TeS2 [Pbcn, orthorhombic] by r²SCAN+rVV10 => formation energy relative to the convex hull 83 meV atom⁻¹, atomization energy per atom 2.80 eV/atom, ρ 3.71 g/cm³, spin-orbit-corrected formation energy per atom 0.094 eV/atom
Y3Au2Si [P4/mmm, tetragonal], at the lattice parameters of Y3Au2Ga by HSE03 => calculated energy gap 0.00 eV